First-principles data

| Formula | Symmetry | Functional | Result |
|---|---|---|---|
| Cu2Nb3Se6 | Cmc21 | r²SCAN | mean net atomic charge of Cu from Bader analysis 0.43 e; mean net atomic charge of Nb from Bader analysis 1.40 e; mean net atomic charge of Se from Bader analysis -0.84 e |
| Ba3Pd2Zn4 | C2/m | r²SCAN | mean net atomic charge of Ba from Bader analysis 1.20 e; mean net atomic charge of Pd from Bader analysis -1.09 e; mean net atomic charge of Zn from Bader analysis -0.35 e |
| MgNiSn3 | C2/m | r²SCAN | mean net atomic charge of Mg from Bader analysis 1.54 e; mean net atomic charge of Ni from Bader analysis -0.80 e; mean net atomic charge of Sn from Bader analysis -0.25 e |
| K2Pb2US6 | C2/m | r²SCAN+rVV10 | mean net atomic charge of K from Bader analysis 0.83 e; mean net atomic charge of Pb from Bader analysis 1.08 e; mean net atomic charge of U from Bader analysis 2.18 e; mean net atomic charge of S from Bader analysis -1.00 e |